Computed values

r2SCAN+U run on Sr₂VO₄ (space group P2₁/c, no. 14) finished: mean on site force constant (Sr) = 112 N/m, mean on site force constant (V) = 502 N/m, mean on site force constant (O) = 176 N/m
r2SCAN meta-GGA run on CaTi2O5 (space group Pbam) finished: rms displacement at 298 K (O, a) = 0.091 Å, rms displacement at 298 K (O, b) = 0.080 Å, rms displacement at 298 K (O, c) = 0.073 Å
r2SCAN meta-GGA run on CoIrSb₂ (space group P3̄m1, no. 164) finished: resistivity times mean free path along worst axis = 16.1 ×10⁻¹⁶ Ω m²
r2SCAN+rVV10 shifted to the HSE06 gap run on C₆H₁₂CuN₆O₁₀ (space group P1̄, no. 2) finished: refractive index at 589 nm (at 45° from b) = 1.52, refractive index at 589 nm (at 32° from a) = 1.61, refractive index at 589 nm (at 43° from c) = 1.78